First-principles data

| Compound | Space group | Method | Result |
|---|---|---|---|
| trigonal Zr₂Ta₂SnC₃Sb | P3m1, no. 156 | r²SCAN | cell volume V (Z = 1) 147.8 Å³ |
| cubic ZrTiTa₁₂W₂ | Fm3̄, no. 202 | EAM (force field) | volume of the unit cell 1191 Å³; number of atoms in the cell 64; volume per atom 18.61 Å³ |
| rutile MoO2 | P42/mnm | MS-PBEl | cell volume (Z = 2) 69.66 Å³ |
| rhombohedral Ta₃Al₂C₃Si₂ | R3m, no. 160 | PBEsol | unit cell volume (hexagonal axes) 381.8 Å³; number of atoms in the cell 30; volume per atom 12.73 Å³ |
| α-cesium lead iodide | Pm3̄m, no. 221 | r²SCAN | cell volume V 254.5 Å³; number of atoms in the cell 5 |
| triclinic Ba₂LuF₇ | P1̄, no. 2 | r²SCAN | unit cell volume 330.2 Å³; number of formula units Z 2; volume per atom 16.51 Å³ |
| rhombohedral TaCoAl₁₀ | R3̄, no. 148 | PET-OMat-S (machine-learned potential) | unit cell volume (hexagonal axes) 557.7 Å³; number of atoms in the cell 36 |
| triclinic Na₃LiTeO₅ | P1̄, no. 2 | r²SCAN | cell volume 233.8 Å³; number of formula units Z 2; volume per atom 11.69 Å³ |
| orthorhombic barium hydroxide (Ba(OH)₂) | Pnma, no. 62 | r²SCAN | conventional cell volume (20 atoms) 279.4 Å³; volume per atom 13.97 Å³ |
| monoclinic In₆Te₄Se₅ | Cm, no. 8 | PBE | unit-cell volume 999.3 Å³; number of atoms in the cell 30 |
| rhombohedral LaYCu₂O₆ | R32, no. 155 | r²SCAN | unit cell volume (hexagonal axes) 332.4 Å³; number of formula units Z 3 |
| Re2C | P63/mmc | HSEsol | unit-cell volume (6 atoms) 67.20 Å³; volume per atom 11.20 Å³ |
| rhombohedral Sn₃Ge₂C₉ | R3m, no. 160 | vdW-DF2 | cell volume V (hexagonal axes) 575.3 Å³; number of atoms in the cell 42; volume per atom 13.70 Å³ |
| Tl8In6Se11 | Cm | HSE06+D3 | unit cell volume 1472 Å³; number of atoms in the cell 50; volume per atom 29.45 Å³ |
| CdO | Fm-3m | r²SCAN | volume of the conventional unit cell (8 atoms) 105.4 Å³ |
| RhPt3Zn4 | P4/mmm | HSEsol | cell volume V (8 atoms) 108.5 Å³ |
| monoclinic Mg₂P₃Br | C2/c, no. 15 | r2SCANh | volume of the unit cell 546.7 Å³; number of atoms in the cell 24 |
| cubic TiIr₇ | Fm3̄m, no. 225 | PET-OMat-S (machine-learned potential) | cell volume V (Z = 4) 465.3 Å³ |
| two-layer pseudowollastonite (CaSiO3) | C2/c | r²SCAN | cell volume 792.0 Å³; number of formula units Z 12; volume per atom 13.20 Å³ |
| orthorhombic LaPa₂O₆ | Immm, no. 71 | HSE06 | conventional cell volume (Z = 2) 248.0 Å³ |
| LiIn3 | Pm-3m | LDA | cell volume V 86.16 Å³; number of atoms in the cell 4 |
| Cd3ZnS3Se | P3m1 | PET-OMAD-S+D3(BJ) (machine-learned potential) | unit cell volume (8 atoms) 187.2 Å³ |
| GaAlP2 | P21/m | r²SCAN | conventional cell volume 165.8 Å³; number of formula units Z 2; volume per atom 20.72 Å³ |
| rhombohedral Ni₃Cd₄ | R3̄m, no. 166 | PBEsol | volume of the unit cell (hexagonal axes) 369.9 Å³; number of atoms in the cell 21; volume per atom 17.61 Å³ |